DFT results

titanium manganese iron nitride Ti3Mn2FeN (F-43m) by DFT-r2SCAN -> density 6.15 g/cm3, atomisation energy per atom 4.94 eV per atom, DOS(EF) 0.64 per eV per atom
Cu2GeS3 (Imm2) by DFT-PBEsol -> E_form -0.4 eV per atom; vs experiment: Cu2GeS3 (Cc): formation enthalpy -226 kJ/mol (298 K, EMF)
CrHgO2 (R-3m) by TM (remark: doubtful: it includes the strain energy of another functional's geometry) -> E_form -1.5 eV per atom
Fe2GaO2(BO3) (Pbam) by r2SCAN+U -> size of the B NMR quadrupolar coupling CQ 2.57 MHz, highest B NQR frequency 1.28 MHz
gallium aluminum phosphide GaAl2P3 (P3m1), under an applied pressure of 1 GPa by DFT-PBEsol -> wavenumber of the lowest-lying optical phonon at the Brillouin zone centre (negative if imaginary) 78.74 cm⁻¹, lattice thermal conductivity (κxx + κyy + κzz)/3 at room temperature 45.76 W/m·K, lattice thermal conductivity perpendicular to the c axis at room temperature 51.42 W/m·K, lattice thermal conductivity κL along c at room temperature 34.42 W/m·K, isotropic average of the lattice thermal conductivity tensor at room temperature in the absence of isotopic disorder 46.84 W/m·K
barium silver gallium germanide Ba2Ag3GaGe4 (P-4m2) by DFT-r2SCAN -> average QTAIM atomic volume of Ba 26.0 Å³, average QTAIM atomic volume of Ag 22.0 Å³, average QTAIM atomic volume of Ga 19.6 Å³, average QTAIM atomic volume of Ge 23.1 Å³
Pb2TiGeO6 (P4mm) by r2SCAN shifted to the HSE06 gap -> threshold energy for direct absorption of 1 per micrometer 3.15 eV, calculated optical absorption onset relative to Eg 0.06 eV, threshold energy for direct absorption of 10 per micrometer 4.02 eV, direct absorption coefficient at 589 nm 0.00 per μm, ideal solar cell efficiency η (thickness L = 0.5 μm, direct absorption) 2.8 %
Ca4ReN4 (P-1), (1-13) surface by DFT-r2SCAN -> specific surface energy 0.6 J/m²
gold vanadium telluride AuVTe4 (P21/c) by r2SCAN+rVV10 -> partial DOS of Au 5d states at EF per eV and Au atom 0.24, partial DOS of V 3d states at EF per eV and V atom 0.61, partial DOS of Te 5s states at EF per eV and Te atom 0.015, partial DOS of Te 5p states at EF per eV and Te atom 0.26
EuPtAl2 (R3m) by HSE12s -> spin polarization around the Fermi energy 34.25 %, highest spin magnetic moment among all atomic sites 7.080 μB, total-energy difference E − E_Cmcm 65.77 meV per atom
CuIn2SbO6 (R3) by DFT-r2SCAN -> calculated VBM–CBM gap 0.0 eV
niobium palladium silicide Nb2PdSi2 (Immm), uniaxial strain ε = -0.75% along [100] by DFT-r2SCAN -> longest Nb–X distance (X = first-shell neighbor) 3.316 Å, average Poisson strain 0.248 %